Computed values

r²SCAN run on orthorhombic Li2GeTe3 [No. 44] finished: volume of the conventional unit cell = 364.0 Å³, number of atoms in the cell = 12